- U2PdGa3 (space group Cm), along: 0 0 1: DFT (r2SCAN) ideal tensile strength along c 4.60 GPa, tensile strain at the peak stress 8 %